Calculated properties

formula  space group  case  theory  phonon frequency below which 50% of the heat is carried for a grain size of 100 nm [cm⁻¹]  phonon frequency below which 90% of the heat is carried for a grain size of 100 nm [cm⁻¹]
InNbO6Sr2  P2_1/c, #14  at 300 K  r2SCAN meta-GGA  76  260
K2S2SeTh  C2/m, #12  at 300 K  r²SCAN+rVV10  46  150
Na5PaS5  C2/m, #12  at 300 K  r2SCAN meta-GGA  60  175
Ba2F6Mg  P-3m1, #164  at 300 K  r2SCAN meta-GGA  86  317
BiGaNi2Ti2  I-42d, #122  at 600 K  r2SCAN meta-GGA  65  137
scheelite europium orthovanadate  -  at 300 K  r2SCAN meta-GGA  82  274
AgCuIn2Se4  I-42m  at 300 K  r²SCAN+rVV10  43  94
AuBaO2  C2/m, #12  at 300 K  r2SCAN meta-GGA  66  328
Ba2Si3O8 (dibarium trisilicate)  P2_1/c, #14  at 600 K  r2SCAN meta-GGA  66  630
CuO2Pd  Pmna, #53  at 600 K  r2SCAN meta-GGA  97  212
CaScAlSiO6  C2  at 600 K  r2SCAN meta-GGA  96  325
Ca4O9Ta2  P-3c1, #165  at 600 K  r2SCAN meta-GGA  65  224
V(SO4)2 (vanadium(IV) sulfate)  C2/m, #12  at 300 K  r²SCAN+U+rVV10  83  349
HfZrTiPd4As4  Pm  at 600 K  r2SCAN meta-GGA  45  84
AsCaP  C2, #5  at 600 K  r2SCAN meta-GGA  67  144
Cu4O9P2  Pnma, #62  at 300 K  r2SCAN meta-GGA  45  267
Sr4Cu2WMoO12  P4/m  at 300 K  r2SCAN meta-GGA  74  338
FeO4RhZn  Imma, #74  at 600 K  r²SCAN+U  86  238
double perovskite Ba2CaIrO6  -  at 600 K  r2SCAN meta-GGA  74  280
paracelsian (barium aluminosilicate)  -  at 600 K  r2SCAN meta-GGA  59  436
Na2Ti6O13  C2/m  at 300 K  r2SCAN meta-GGA  190  477
Ca4NiO6  R-3c, #167  at 600 K  r²SCAN+U  107  350
K2PtCl6-type rubidium hexachlorotitanate  -  at 300 K  r²SCAN+rVV10  39  326
BiBrCdS2  C2/m, #12  at 300 K  r2SCAN meta-GGA  39  149
In2S3 (indium sulfide)  P6_1, #169  at 300 K  r²SCAN+rVV10  31  80
calcite-type vanadium borate  R-3c, #167  at 300 K  r²SCAN+U  179  313
Ba2SeS  Pmmn  at 600 K  r²SCAN+rVV10  54  96
m-B12C2Mg  -  at 600 K  r2SCAN meta-GGA  276  599
AgInSbSe4  Imma, #74  at 300 K  r²SCAN+rVV10  28  110
AlB12C2  Cm, #8  at 300 K  r2SCAN meta-GGA  248  453
wadsleyite (magnesium orthosilicate)  Imma, #74  at 300 K  r2SCAN meta-GGA  156  330
FeGa  R-3m  at 300 K  r2SCAN meta-GGA  56  163